First-principles data

Crystal & Space group & Case & Functional & Result \\
\hline
Si$_2$GeSn & Pmm2 & biaxially strained by +0.75% in the (001) plane & PET-OMAD-S (machine-learned potential) & lowest zone-centre optic mode frequency (negative when imaginary) 72.00 cm-1 \\
B$_2$NP & Pmc2$_1$ & - & PET-OMat-S (machine-learned potential) & lowest zone-centre optic mode frequency (negative when imaginary) 247.8 cm-1 \\
LiCdP & F$\bar{4}$3m & in the unit cell of LiZnP & WC & lowest zone-centre optic mode frequency (negative when imaginary) 282.6 cm-1 \\
NbRuPtCu & P4mm & - & PET-MAD-S 1.6 (machine-learned potential) & lowest zone-centre optic mode frequency (negative when imaginary) 109.4 cm-1 \\
rutile TiO$_2$ & - & biaxially strained by -2% in the (001) plane & PBEsol & lowest zone-centre optic mode frequency (negative when imaginary) 91.17 cm-1 \\
PtMg & P2$_1$3 & - & PBEsol & lowest zone-centre optic mode frequency (negative when imaginary) 44.32 cm-1 \\
Al$_4$TeSe$_2$S & R3m & - & LDA & lowest zone-centre optic mode frequency (negative when imaginary) 22.17 cm-1 \\
BPS$_4$ & I$\bar{4}$ & - & PBEsol & lowest zone-centre optic mode frequency (negative when imaginary) 133.2 cm-1; mean clamped-ion dielectric constant 6.615; average lattice thermal conductivity at 300 K 16.34 W m⁻¹ K⁻¹; lattice thermal conductivity κ$_⊥$ (normal to c) at 300 K 14.98 W m⁻¹ K⁻¹; c-axis κ$_{lat}$ at 300 K 19.06 W m⁻¹ K⁻¹; direction-averaged lattice contribution to the thermal conductivity at 300 K with every element isotopically pure 16.62 W m⁻¹ K⁻¹ \\
hcp Cd & P6$_3$/mmc & - & PBEsol & lowest zone-centre optic mode frequency (negative when imaginary) 36.98 cm-1 \\
BAl$_2$AsSb$_2$ & I$\bar{4}$m2 & - & PBEsol & lowest zone-centre optic mode frequency (negative when imaginary) 64.89 cm-1 \\
C15 ZrW$_2$ & - & - & PET-OMat-S (machine-learned potential) & lowest zone-centre optic mode frequency (negative when imaginary) 134.5 cm-1 \\
K$_2$S & Fm$\bar{3}$m & under 6 GPa pressure & PBEsol & lowest zone-centre optic mode frequency (negative when imaginary) 162.6 cm-1; average lattice thermal conductivity at 300 K 7.515 W m⁻¹ K⁻¹; direction-averaged lattice contribution to the thermal conductivity at 300 K with every element isotopically pure 7.578 W m⁻¹ K⁻¹ \\